{"compound": "Ti3Ta5C4", "space_group": "P21, No. 4", "method": "r²SCAN", "total magnetic moment [μB per formula unit]": 0.00}
{"compound": "YFe5", "space_group": "F-43m, No. 216", "method": "r²SCAN", "total magnetic moment [μB per formula unit]": 12.21}
{"compound": "stannite copper cobalt tin sulfide", "method": "AM05", "remark": "in its own antiferromagnetic order", "total magnetic moment [μB per formula unit]": 0.00}
{"compound": "Na2CuSbBr6", "space_group": "R3, No. 146", "method": "r²SCAN+rVV10", "total magnetic moment [μB per formula unit]": 0.00}
{"compound": "Nb3VSe8", "space_group": "P-6m2, No. 187", "method": "SCAN+rVV10", "remark": "doubtful: a missing or small moment may come from starting with too little spin, or none; another spin order may be lower", "total magnetic moment [μB per formula unit]": 0.97}
{"compound": "Hf2GaSbPo2", "space_group": "P-4m2, No. 115", "method": "r²SCAN", "total magnetic moment [μB per formula unit]": 0.00}
{"compound": "TlCu2F5", "space_group": "C2/c, No. 15", "method": "r²SCAN", "total magnetic moment [μB per formula unit]": 0.00}
{"compound": "NaCa2N", "space_group": "R-3m, No. 166", "method": "r²SCAN", "total magnetic moment [μB per formula unit]": 0.00}
{"compound": "Na2Li2IrO4", "space_group": "C2/m, No. 12", "method": "LDA", "total magnetic moment [μB per formula unit]": 1.00}
{"compound": "Ta2VN3", "space_group": "P-62m, No. 189", "method": "r²SCAN", "total magnetic moment [μB per formula unit]": 0.00}
{"compound": "BaNi2Ru2B4", "space_group": "P-4", "method": "PBE", "total magnetic moment [μB per formula unit]": 0.00}
{"compound": "ZrCo2Si2", "space_group": "I4/mmm", "method": "r²SCAN", "total magnetic moment [μB per formula unit]": 0.00}